Simulation summary

According to r²SCAN + spin-orbit coupling, electrons in BaAgInSe3 (P21/m) (remark: The undoped crystal's own electrons and holes change the coefficient by 10 μV/K or more up to 10¹⁸ per cm³ at 900 K, and the second set's often at heavier doping and lower temperature too. Those values hang on the gap, and on giving electrons and holes the same relaxation time. r2SCAN usually makes a gap too narrow. HSE06 gives these bands a gap of 1.30 eV) has a thermopower at 900 K for a doping level of 1e+18 cm⁻³ of -504 μV/K, a thermopower at 900 K for a doping level of 1e+19 cm⁻³ of -339 μV/K, a thermopower at 900 K for a doping level of 1e+20 cm⁻³ of -197 μV/K and a thermopower at 900 K for a doping level of 1e+21 cm⁻³ of -100 μV/K.

According to r²SCAN + spin-orbit coupling, n-type carriers in Ag2HgSe4Si (No. 121) (remark: The undoped crystal's own electrons and holes change the coefficient by 10 μV/K or more up to 10¹⁸ per cm³ at 600 K and up to 10¹⁹ at 900 K, and the second set's often at heavier doping and lower temperature too. Those values hang on the gap, and on giving electrons and holes the same relaxation time. r2SCAN usually makes a gap too narrow. HSE06 gives these bands a gap of 0.94 eV) has a thermopower at 900 K for a doping level of 1e+18 cm⁻³ of -149 μV/K, a thermopower at 900 K for a doping level of 1e+19 cm⁻³ of -158 μV/K and a thermopower at 900 K for a doping level of 1e+20 cm⁻³ of -99 μV/K.